First-principles data

Al4Co2RhRu (I4/mmm, no. 139) / optB88-vdW / density of states within about 0.2 eV of the Fermi energy 0.281 states/eV per atom
Ca2InPd3 (R-3m, no. 166) / HSE06 hybrid DFT / density of states within about 0.2 eV of the Fermi energy 0.376 states/eV per atom / VRH shear modulus G 33.44 GPa / Young's modulus (Voigt–Reuss–Hill average) 88.10 GPa / elastic stiffness constant C11 127.4 GPa / elastic stiffness constant C12 41.71 GPa / elastic stiffness constant C13 57.76 GPa
CGeSi3 (C2/m, no. 12), under 4 GPa pressure / BLYP / density of states within about 0.2 eV of the Fermi energy 0.111 states/eV per atom
NbRuSi (P-62m), on the lattice of HfRuSi / r2SCAN meta-GGA / density of states within about 0.2 eV of the Fermi energy 0.917 states/eV per atom
Ru7Ir (P4/mmm) / MGGAC / density of states within about 0.2 eV of the Fermi energy 0.968 states/eV per atom / DOS spin polarization near EF -14.08 % / highest spin magnetic moment among all atomic sites 1.025 μ_B
CuPt4Ta3 (Pmmm, no. 47), using the Ta3Ru4Cu cell parameters / r2SCAN meta-GGA / density of states within about 0.2 eV of the Fermi energy 0.656 states/eV per atom
Pt3Sc4Zn (P4/mmm, no. 123), +1.6% biaxial strain parallel to (001) / r2SCAN meta-GGA / density of states within about 0.2 eV of the Fermi energy 0.482 states/eV per atom / mean biaxial stress (tension positive) 2.945 GPa
Sc2In2S (R-3m), -1.5% uniaxial strain along [11-20], other dimensions held / r2SCAN meta-GGA / density of states within about 0.2 eV of the Fermi energy 0.604 states/eV per atom / ΔE vs. the undeformed cell 1.700 meV/atom / axial stress under uniaxial loading (tensile positive) -1.627 GPa
Au2Mo3 (I4/mmm, no. 139) / HSE12 / density of states within about 0.2 eV of the Fermi energy 0.390 states/eV per atom
Sc2Si (I4/mcm, no. 140) / DFT (PBEsol) / density of states within about 0.2 eV of the Fermi energy 1.527 states/eV per atom / VRH shear modulus G 42.27 GPa / Young's modulus (Voigt–Reuss–Hill average) 109.0 GPa / elastic stiffness constant C11 128.2 GPa / elastic stiffness constant C12 75.30 GPa / elastic stiffness constant C13 66.11 GPa
Rh4RuSi5 (Cmmm, no. 65) / vdW-DF2 / density of states within about 0.2 eV of the Fermi energy 0.612 states/eV per atom
BaGe2PtSn (I4mm, no. 107) / DFT-LDA / density of states within about 0.2 eV of the Fermi energy 0.380 states/eV per atom
Ag4Au5Sb (P3m1, no. 156), under 16 GPa pressure / SOGGA / density of states within about 0.2 eV of the Fermi energy 0.262 states/eV per atom
TiW3 (P4/mmm, no. 123) / DFT-LDA / density of states within about 0.2 eV of the Fermi energy 0.825 states/eV per atom / avg. Fermi velocity vF 5.337 10⁵ m/s
Ir2Rh (I4/mmm, no. 139), using the RhCu2 cell parameters / PBEsol+SOC / density of states within about 0.2 eV of the Fermi energy 0.862 states/eV per atom
HfS6TaV (R3, no. 146), using the VHfTaSe6 cell parameters / v2-sregTM / density of states within about 0.2 eV of the Fermi energy 0.566 states/eV per atom / DOS spin polarization near EF 99.97 % / highest spin magnetic moment among all atomic sites 1.677 μ_B
(100) AgGa2Rh2 surface (P4/mbm, no. 127), d_slab = 10.6 Å / r2SCAN meta-GGA / density of states within about 0.2 eV of the Fermi energy 0.431 states/eV per atom
Fe5Nb4Zr (P4/mmm, no. 123), under 6 GPa pressure / DFT (PBEsol) / density of states within about 0.2 eV of the Fermi energy 0.877 states/eV per atom / DOS spin polarization near EF 64.06 % / VRH shear modulus G 58.59 GPa / Young's modulus (Voigt–Reuss–Hill average) 162.1 GPa / elastic stiffness constant C11 326.9 GPa / elastic stiffness constant C12 183.8 GPa
Co4Mn3Pb (P4/mmm, no. 123), using the Mn3Co4Ge cell parameters / SOGGA / density of states within about 0.2 eV of the Fermi energy 0.644 states/eV per atom / DOS spin polarization near EF 90.14 % / highest spin magnetic moment among all atomic sites 2.911 μ_B
BaCu2Mg (R3m, no. 160) / SOGGA / density of states within about 0.2 eV of the Fermi energy 0.554 states/eV per atom / avg. Fermi velocity vF 4.757 10⁵ m/s / isotropically averaged Drude plasma energy 4.292 eV / unscreened plasma energy in the basal plane 4.808 eV / intraband plasma energy for polarisation parallel to the c axis 3.003 eV / orientationally averaged ρλ figure of merit 17.00 10⁻¹⁶ Ω m²
HgSeSnTe (Amm2, no. 38) / vdW-DF3-opt2 / density of states within about 0.2 eV of the Fermi energy 0.374 states/eV per atom / avg. Fermi velocity vF 9.634 10⁵ m/s
N2Zr3 (R-3m, no. 166) / HISS (remark: doubtful: the average over energy may be far from the value at the Fermi level itself, and can even change the other way) / density of states within about 0.2 eV of the Fermi energy 0.242 states/eV per atom
CoFe7 (Fm-3m, no. 225) / rVV10 / density of states within about 0.2 eV of the Fermi energy 1.401 states/eV per atom / DOS spin polarization near EF -52.78 % / highest spin magnetic moment among all atomic sites 2.569 μ_B
Ti2Mo5 (R-3m) / DFT (PBEsol) / density of states within about 0.2 eV of the Fermi energy 0.772 states/eV per atom / VRH shear modulus G 80.34 GPa / Young's modulus (Voigt–Reuss–Hill average) 215.6 GPa / elastic stiffness constant C11 324.8 GPa / elastic stiffness constant C12 174.3 GPa / elastic stiffness constant C13 181.2 GPa
MgPd3Cu2 (P-3m1) / DFT-LDA / density of states within about 0.2 eV of the Fermi energy 0.211 states/eV per atom
Hf2VS2Se4 (Cm), +1% biaxial strain in the (001) plane / r2SCAN+D3(BJ) / density of states within about 0.2 eV of the Fermi energy 0.311 states/eV per atom / DOS spin polarization near EF 71.59 % / highest spin magnetic moment among all atomic sites 1.387 μ_B / ΔE vs. the undeformed cell 1.381 meV/atom / mean biaxial stress (tension positive) 1.110 GPa
Ag5Cu3 (P4/mmm, no. 123) / SOGGA11 / density of states within about 0.2 eV of the Fermi energy 0.295 states/eV per atom
Al4As3InN2 (R3m, no. 160), using the InGa4N2As3 cell parameters / DFT (PBEsol) / density of states within about 0.2 eV of the Fermi energy 0.096 states/eV per atom
Ti2NbSb (Ama2), -2.25% biaxial strain in the (001) plane, other dimensions held / LAK / density of states within about 0.2 eV of the Fermi energy 1.150 states/eV per atom
B2 CoFe (Pm-3m), +2.4% biaxial strain in the (110) plane, other dimensions held / HISS / density of states within about 0.2 eV of the Fermi energy 0.128 states/eV per atom / DOS spin polarization near EF 78.30 % / highest spin magnetic moment among all atomic sites 3.441 μ_B / ΔE vs. the undeformed cell 17.63 meV/atom / mean biaxial stress (tension positive) 9.441 GPa [expt.: unstrained CoFe (Pm-3m): ordered moment 2.8 μB (for Fe, ordered alloy, approximate, neutron diffraction and magnetization)]
delta-tungsten carbide / DFT (PBEsol) / density of states within about 0.2 eV of the Fermi energy 0.146 states/eV per atom / energy difference ΔE with respect to the P4/nmm phase -426.6 meV/atom
hcp Ru (P63/mmc), +3% uniaxial strain along [11-20], other dimensions held / HSE06 hybrid DFT / density of states within about 0.2 eV of the Fermi energy 0.648 states/eV per atom / avg. Fermi velocity vF 7.917 10⁵ m/s / ΔE vs. the undeformed cell 23.41 meV/atom / axial stress under uniaxial loading (tensile positive) 17.78 GPa